With hybrid DFT (HSE06), we obtain for P on O's site in amorphous HfAl2O5 (remark: this method failed its lab check; a learned potential made the glass) a site-to-site standard deviation of the ε(+1/0) transition level relative to the valence band maximum of 0.55 eV, a site-to-site standard deviation of the ε(0/-1) transition level relative to the valence band maximum of 0.50 eV and a site-to-site standard deviation of the ε(+1/-1) transition level relative to the valence band maximum of 0.49 eV.